r²SCAN+rVV10 run on La₄GeSb₂Se in P2/m finished: lanthanum 5d density of states at the Fermi energy per eV per lanthanum atom = 0.11, lanthanum 4f density of states at the Fermi energy per eV per lanthanum atom = 0.024, germanium 4s density of states at the Fermi energy per eV per germanium atom = 0.001, germanium 4p density of states at the Fermi energy per eV per germanium atom = 0.22, antimony 5s density of states at the Fermi energy per eV per antimony atom = 0.00, antimony 5p density of states at the Fermi energy per eV per antimony atom = 0.085
r²SCAN+rVV10 run on Ba₃NbAs₄ in Pnma finished: barium 5d density of states at the Fermi energy per eV per barium atom = 0.057, niobium 4d density of states at the Fermi energy per eV per niobium atom = 0.28, arsenic 4s density of states at the Fermi energy per eV per arsenic atom = 0.013, arsenic 4p density of states at the Fermi energy per eV per arsenic atom = 0.13
r²SCAN run on IrZn5 in Cmmm finished: iridium 5d density of states at the Fermi energy per eV per iridium atom = 0.48, zinc 3d density of states at the Fermi energy per eV per zinc atom = 0.008
r²SCAN run on Rh₅Ga₂Al in Pbam finished: rhodium 4d density of states at the Fermi energy per eV per rhodium atom = 0.77, gallium 4s density of states at the Fermi energy per eV per gallium atom = 0.052, gallium 4p density of states at the Fermi energy per eV per gallium atom = 0.086, aluminum 3p density of states at the Fermi energy per eV per aluminum atom = 0.18
r²SCAN run on V₄AlGeC₂ in P-6m2 finished: vanadium 3d density of states at the Fermi energy per eV per vanadium atom = 0.74, aluminum 3p density of states at the Fermi energy per eV per aluminum atom = 0.066, germanium 4s density of states at the Fermi energy per eV per germanium atom = 0.003, germanium 4p density of states at the Fermi energy per eV per germanium atom = 0.17, carbon 2p density of states at the Fermi energy per eV per carbon atom = 0.035
r²SCAN run on CuGe2As3 in Cc finished: copper 3d density of states at the Fermi energy per eV per copper atom = 0.024, germanium 4s density of states at the Fermi energy per eV per germanium atom = 0.007, germanium 4p density of states at the Fermi energy per eV per germanium atom = 0.009, arsenic 4s density of states at the Fermi energy per eV per arsenic atom = 0.003, arsenic 4p density of states at the Fermi energy per eV per arsenic atom = 0.032
r²SCAN run on Ta₅Mn₆Al in Immm finished: tantalum 5d density of states at the Fermi energy per eV per tantalum atom = 0.14, manganese 3d density of states at the Fermi energy per eV per manganese atom = 0.93, aluminum 3p density of states at the Fermi energy per eV per aluminum atom = 0.18
r²SCAN run on Y2Pd2In in C2/c finished: yttrium 4d density of states at the Fermi energy per eV per yttrium atom = 0.66, palladium 4d density of states at the Fermi energy per eV per palladium atom = 0.19, indium 5s density of states at the Fermi energy per eV per indium atom = 0.021, indium 5p density of states at the Fermi energy per eV per indium atom = 0.73
r²SCAN run on orthorhombic Co₂Si finished: cobalt 3d density of states at the Fermi energy per eV per cobalt atom = 0.59, silicon 3p density of states at the Fermi energy per eV per silicon atom = 0.13
r²SCAN run on NbPtSi in P-62m finished: niobium 4d density of states at the Fermi energy per eV per niobium atom = 1.30, platinum 5d density of states at the Fermi energy per eV per platinum atom = 0.26, silicon 3p density of states at the Fermi energy per eV per silicon atom = 0.071
r²SCAN+rVV10 run on BiPtTe in P3m1 finished: bismuth 6s density of states at the Fermi energy per eV per bismuth atom = 0.025, bismuth 6p density of states at the Fermi energy per eV per bismuth atom = 0.42, platinum 5d density of states at the Fermi energy per eV per platinum atom = 0.19, tellurium 5s density of states at the Fermi energy per eV per tellurium atom = 0.015, tellurium 5p density of states at the Fermi energy per eV per tellurium atom = 0.65
r²SCAN+rVV10 run on Sn₃Sb₂Se₆ in P-3 finished: tin 5s density of states at the Fermi energy per eV per tin atom = 0.002, tin 5p density of states at the Fermi energy per eV per tin atom = 0.039, antimony 5s density of states at the Fermi energy per eV per antimony atom = 0.002, antimony 5p density of states at the Fermi energy per eV per antimony atom = 0.025, selenium 4p density of states at the Fermi energy per eV per selenium atom = 0.007
r²SCAN run on LaNb₂Al₄ in I4/mmm finished: lanthanum 5d density of states at the Fermi energy per eV per lanthanum atom = 0.89, lanthanum 4f density of states at the Fermi energy per eV per lanthanum atom = 0.091, niobium 4d density of states at the Fermi energy per eV per niobium atom = 1.43, aluminum 3p density of states at the Fermi energy per eV per aluminum atom = 0.42
r²SCAN run on Mg3Sc4S8 in C2/m finished: scandium 3d density of states at the Fermi energy per eV per scandium atom = 0.90, sulfur 3p density of states at the Fermi energy per eV per sulfur atom = 0.039
r²SCAN run on Ca₂Zn in I4/mmm finished: calcium 3d density of states at the Fermi energy per eV per calcium atom = 0.77, zinc 3d density of states at the Fermi energy per eV per zinc atom = 0.008
r²SCAN run on YPt₂In in P6₃/mmc finished: yttrium 4d density of states at the Fermi energy per eV per yttrium atom = 0.62, platinum 5d density of states at the Fermi energy per eV per platinum atom = 0.23, indium 5s density of states at the Fermi energy per eV per indium atom = 0.048, indium 5p density of states at the Fermi energy per eV per indium atom = 0.81
r²SCAN run on Mn₂Rh in Cmcm finished: manganese 3d density of states at the Fermi energy per eV per manganese atom = 0.30, rhodium 4d density of states at the Fermi energy per eV per rhodium atom = 0.41
r²SCAN run on Mg2BiS in R-3m finished: bismuth 6s density of states at the Fermi energy per eV per bismuth atom = 0.013, bismuth 6p density of states at the Fermi energy per eV per bismuth atom = 0.73, sulfur 3p density of states at the Fermi energy per eV per sulfur atom = 0.010
r²SCAN run on RhIr3ZnB3 in Pmmm finished: rhodium 4d density of states at the Fermi energy per eV per rhodium atom = 0.46, iridium 5d density of states at the Fermi energy per eV per iridium atom = 0.39, zinc 3d density of states at the Fermi energy per eV per zinc atom = 0.010, boron 2p density of states at the Fermi energy per eV per boron atom = 0.12
r²SCAN+rVV10 run on Tl₂PuGeTe₄ in P2/m finished: thallium 6s density of states at the Fermi energy per eV per thallium atom = 0.021, thallium 6p density of states at the Fermi energy per eV per thallium atom = 0.014, plutonium 6d density of states at the Fermi energy per eV per plutonium atom = 0.020, plutonium 5f density of states at the Fermi energy per eV per plutonium atom = 0.64, germanium 4s density of states at the Fermi energy per eV per germanium atom = 0.028, germanium 4p density of states at the Fermi energy per eV per germanium atom = 0.008
r²SCAN+rVV10 run on Y₂SnAs in R-3m finished: yttrium 4d density of states at the Fermi energy per eV per yttrium atom = 0.37, tin 5s density of states at the Fermi energy per eV per tin atom = 0.006, tin 5p density of states at the Fermi energy per eV per tin atom = 0.46, arsenic 4s density of states at the Fermi energy per eV per arsenic atom = 0.003, arsenic 4p density of states at the Fermi energy per eV per arsenic atom = 0.031
r²SCAN run on AgAu₅Bi in P4/mmm finished: silver 4d density of states at the Fermi energy per eV per silver atom = 0.045, gold 5d density of states at the Fermi energy per eV per gold atom = 0.11, bismuth 6s density of states at the Fermi energy per eV per bismuth atom = 0.033, bismuth 6p density of states at the Fermi energy per eV per bismuth atom = 0.75
r²SCAN run on MgIn₅Sn₂ in Pbam finished: indium 5s density of states at the Fermi energy per eV per indium atom = 0.15, indium 5p density of states at the Fermi energy per eV per indium atom = 0.29, tin 5s density of states at the Fermi energy per eV per tin atom = 0.081, tin 5p density of states at the Fermi energy per eV per tin atom = 0.51
r²SCAN run on PtInGa₃ in P2₁/m finished: platinum 5d density of states at the Fermi energy per eV per platinum atom = 0.16, indium 5s density of states at the Fermi energy per eV per indium atom = 0.093, indium 5p density of states at the Fermi energy per eV per indium atom = 0.24, gallium 4s density of states at the Fermi energy per eV per gallium atom = 0.086, gallium 4p density of states at the Fermi energy per eV per gallium atom = 0.18